Simulation summary

MACE-MPA-0 (machine-learned potential) run on VSbO2Se2 (space group Cmmm) finished: cell volume (Z = 2) = 215.8 Å³